K2P3 (space group Fmmm) by LAK => cell volume V (Z = 8) 1142 Å³, volume per atom 28.56 Å³
RaPo (space group Pm-3m) by PBEsol => volume of the conventional unit cell 82.84 Å³, number of atoms in the cell 2
ZnSiPSb (space group I212121, No. 24) by PBEsol => cell volume 361.3 Å³, number of formula units Z 4
Cs2Au5 (space group P63/mmc, No. 194) by r²SCAN => volume of the conventional unit cell 408.1 Å³, number of atoms in the cell 14